Computed values

hybrid DFT (HSE06) predicts that rutile SnO2 (space group P42/mnm, #136) has a conventional cell volume of 71.94 Å³ and a number of atoms in the cell of 6.

PET-OMat-S (machine-learned potential) gives Cd2PCl (space group R-3m) a conventional cell volume (hexagonal axes, Z = 3) of 278.6 Å³.

r2SCAN+rVV10 predicts that K2NiF4-type Ca2GeO4 has a conventional cell volume (14 atoms) of 161.6 Å³ and a volume per atom of 11.54 Å³.

DFT-PBEsol gives Cs3FeO4 (space group I4/mmm) a conventional cell volume of 353.0 Å³ and a number of formula units Z of 2.

r2SCAN+rVV10 gives CrTe (space group P4/nmm, #129) a conventional cell volume of 115.4 Å³, a number of formula units Z of 2 and a volume per atom of 28.85 Å³.

r2SCAN+rVV10 gives Cu3Au3Ta2Te8 (space group R3m) a conventional cell volume (hexagonal axes, Z = 3) of 1332 Å³.

PET-MAD-S 1.6 (machine-learned potential) gives HfMgN2 (space group Pnma, #62) a conventional cell volume (Z = 4) of 207.9 Å³.

DFT (r2SCAN) gives AlCuNi2 (space group Pmmm, #47) a conventional cell volume (4 atoms) of 45.05 Å³.

DFT (r2SCAN) predicts that Sn2SeTe (space group P4/mmm, #123) has a conventional cell volume of 119.7 Å³ and a number of formula units Z of 1.

DFT-PBEsol gives TaSc6SbO2 (space group Fm-3m, #225) a conventional cell volume of 674.5 Å³ and a number of atoms in the cell of 40.

DFT (r2SCAN) gives C15 Ni2Hf (space group Fd-3m, #227) a conventional cell volume of 323.5 Å³ and a number of atoms in the cell of 24.

PET-MAD-S 1.6 (machine-learned potential) gives GaCaPO (space group P3m1, #156) a conventional cell volume of 70.69 Å³ and a number of formula units Z of 1.

DFT (r2SCAN) gives Hf4C3N (space group R-3m, #166) a conventional cell volume (hexagonal axes) of 295.2 Å³ and a number of formula units Z of 3.

PET-OMat-S (machine-learned potential) gives Zn4Rh2Mg3 (space group C2/m, #12) a conventional cell volume (Z = 2) of 277.0 Å³ and a volume per atom of 15.39 Å³.

SevenNet-l3i5 (machine-learned potential) gives GeO2 (space group P43212, #96) a conventional cell volume of 189.8 Å³ and a number of atoms in the cell of 12.

BEEF-vdW predicts that In4GaZnLa6 (space group I4/mmm, #139) has a conventional cell volume (Z = 2) of 720.8 Å³.

DFT-PBE gives Zn4SSe2Te (space group Ama2, #40) a conventional cell volume of 771.2 Å³ and a number of formula units Z of 4.

DFT-PBEsol predicts that Cu3Au-type CdPt3 has a conventional cell volume (4 atoms) of 62.92 Å³ and a volume per atom of 15.73 Å³.

r2SCAN+U+rVV10 predicts that KNaWCl6 (space group P-31c) has a conventional cell volume (Z = 2) of 509.0 Å³.

DFT (r2SCAN) predicts that Ir3Co16 (space group P-3m1, #164) has a conventional cell volume of 220.8 Å³ and a number of atoms in the cell of 19.

DFT (r2SCAN) predicts that AuPd9Ta2 (space group P4/mmm, #123) has a conventional cell volume (Z = 1) of 184.3 Å³.

DFT (r2SCAN) predicts that PbCd3Se4 (space group R3m, #160) has a conventional cell volume (hexagonal axes) of 749.3 Å³ and a number of formula units Z of 3.

DFT (r2SCAN) gives CuLiSb (space group F-43m, #216) a conventional cell volume (Z = 4) of 217.1 Å³.

r2SCAN+U+rVV10 predicts that GdMnCl6 (space group C2) has a conventional cell volume (Z = 2) of 422.2 Å³.